With GGA-PBEsol, we obtain for trigonal Hf2In2BaRb3SbO12 (space group P3m1, trigonal) a mass per unit volume of 7.13 g/cm3 and an energy relative to the most stable decomposition products of 49 meV/atom.
With r²SCAN, we obtain for LaSb3O9 (space group Cmcm) a formation energy from the elements of -2.01 eV atom⁻¹.
Calculations on hexagonal AlZnTi (space group P-6m2, hexagonal) with GGA-PBEsol yield an electrical resistivity at 300 K of 28.5 μΩ-cm.
Calculations on P63/mmc Ti(0001) on Fm-3m SrF2(111) with r2SCAN+rVV10 with HSE06 band edges (remark: this method failed a lab check: a barrier's change between two metals on one substrate) yield a Schottky barrier height for electrons of 1.54 eV and a Schottky barrier height for holes of 7.53 eV.
With rVV10, we obtain for ZrSnS2Te2 (space group P3m1) (+0.75% uniaxial strain along [11-20]) a mean transverse normal strain of -0.282 %.
With r²SCAN, we obtain for orthorhombic Bi2OS2 (space group Cmc2_1, orthorhombic) a volume of 22.7 Å³ per atom.
With r2SCAN+rVV10, we obtain for tetragonal Tl2SeI2Br4 (space group I4/m, tetragonal) an energy offset between the first and second valence bands of 0.00 eV.
With r2SCAN+rVV10, we obtain for trigonal RhAg2Rb3Cl9 (space group P-3m1, trigonal) a number of electrons in occupied 4p states per Rb atom of 6.0, a DOS-weighted average of E − E_F over occupied Rb 4p states of -9.56 eV, a number of electrons in occupied 4d states per Ag atom of 9.6, a DOS-weighted average of E − E_F over occupied Ag 4d states of -3.20 eV, a number of electrons in occupied 4d states per Rh atom of 7.6 and a DOS-weighted average of E − E_F over occupied Rh 4d states of -1.93 eV.